1. Ba4Ru4AsP3 [I4mm]: r2SCAN+SOC conventional cell volume 669.0 Å³, number of formula units Z 2
2. ordered Nb0.5Ta0.5C [#99]: r²SCAN conventional cell volume 134.2 Å³, number of atoms in the cell 12